[MACE-MPA-0 (machine-learned potential)] monoclinic ordered Mg0.6Zn0.4O (space group C2/m): cell volume (20 atoms) = 197.2 Å³
[r²SCAN+D4] monoclinic RbAuSeS2 (space group C2/c): conventional cell volume (20 atoms) = 563.2 Å³